Calculated properties

With DFT (r2SCAN), we obtain for dicobalt boride (Co2B) (I4/mcm) an E_form of -0.18 eV/atom. Calculations on Hf2TiMnAl3 (P6mm) with DFT (LDA) (remark: doubtful: it includes the strain energy of another functional's geometry) yield an E_form of -0.22 eV/atom. Calculations on CuGe2Te4 (P-42m) with r²SCAN+rVV10 yield an E_form of -0.01 eV/atom. Calculations on Ca2RuBiO6 (C2/m) with DFT-PBEsol yield an E_form of -1.91 eV/atom. With BEEF-vdW, we obtain for Ga4AsP2Sb (I-4) an E_form of -0.31 eV/atom. With DFT (r2SCAN), we obtain for Zn2TaN3 (Imm2) an E_form of -0.69 eV/atom. Calculations on CaTaIr2Al (I-4m2) with DFT (r2SCAN) yield an E_form of -0.74 eV/atom. Calculations on K4HfTi3S8 (R-3m) with DFT (r2SCAN) yield an E_form of -1.61 eV/atom. Calculations on Ca7CoZr12O32 (Cm) with DFT (r2SCAN) yield an E_form of -3.45 eV/atom. Calculations on TiRhAgSn (F-43m) with MACE-MPA-0 (machine-learned potential) yield an E_form of -0.32 eV/atom. Calculations on GeSi2Se6 (Ibam) with r²SCAN+rVV10 yield an E_form of -0.41 eV/atom. Calculations on Cu3Zn2Al (Cmmm) with DFT (r2SCAN) yield an E_form of -0.16 eV/atom.